DFT results

Al2Ge2O7 in C2/c, (110) face, top layer half a plane of Ge2O2, then O | r2SCAN meta-GGA | surface energy 1.29 J/m²
CuGdGe in P6_3/mmc, (11-20) face, slab thickness = 6.3 Å | HSE06 hybrid DFT (remark: doubtful: it includes the strain energy of another functional's geometry) | surface energy 1.59 J/m²
K3BP2 in C2/c, (11-1) face | r2SCAN+rVV10 | surface energy 0.32 J/m²
Bi2Sn3Te6 in C2/m, (11-1) surface | r2SCAN+rVV10 | surface energy 0.32 J/m²
WIn2O4 in P-3m1, (01-12) face | r2SCAN meta-GGA (remark: perhaps lowered by a distortion) | surface energy 0.03 J/m²
NiCu2Al3 in P4/mmm, (101) surface, 11.2 Å film | vdW-DF3-opt1 (remark: doubtful: it includes the strain energy of another functional's geometry) | surface energy 1.71 J/m²
TaAlCa4O8 in P2_1/c, (010) face | r2SCAN meta-GGA | surface energy 1.25 J/m²
Ag5Mg2Li2 in P-1, (113) face | r2SCAN meta-GGA | surface energy 0.88 J/m²
RuHf8Te6 in Pmmn, (011) face | r2SCAN meta-GGA (remark: perhaps lowered by a distortion) | surface energy 0.72 J/m²
LuPo in Fm-3m, (110) face, slab thickness = 10.9 Å | r2SCAN meta-GGA | surface energy 0.55 J/m²
In2PtCa in Cmcm, (170) face | r2SCAN meta-GGA | surface energy 0.88 J/m²
Ga4BP5 in R3m, (11-20) surface, 3.7 Å film | DFT (PBEsol) | surface energy 0.59 J/m²
MgBe4Se5 in Cmc21, (100) surface | r2SCAN+rVV10 | surface energy 0.58 J/m²
Au3BaLi2 in Cmcm, (010) face | r2SCAN+rVV10 | surface energy 0.75 J/m²
In4Tl3CsSe6 in C2/m, (001) face | r2SCAN+rVV10 (remark: may be polar) | surface energy 0.74 J/m²
Zr2N in P4/mmm, (210) face | r2SCAN meta-GGA | surface energy 1.99 J/m²
ordered GaSb0.25As0.75 in P-43m, (110) face | r2SCAN meta-GGA | surface energy 0.64 J/m²
CoPTe in P2_13, (001) face, slab thickness = 11.5 Å | WC (remark: doubtful: it includes the strain energy of another functional's geometry) | surface energy 1.02 J/m²
Ga2SeS2 in I41md, (211) surface | r2SCAN+rVV10 | surface energy 0.67 J/m²
BiTaO4 in Pnna, (101) surface | r2SCAN meta-GGA | surface energy 0.84 J/m²
Hf6C in P-3m1, (01-12) face | r2SCAN meta-GGA | surface energy 2.06 J/m²
TaLi7O6 in P1, (111) face | r2SCAN meta-GGA (remark: may be polar) | surface energy 0.81 J/m²
TiFeLa2PN3 in P4/nmm, (101) face | r2SCAN meta-GGA | surface energy 1.27 J/m²
RuSm3 in Pnma, (100) face, top layer 2 Sm, then Ru | r2SCAN meta-GGA | surface energy 1.05 J/m²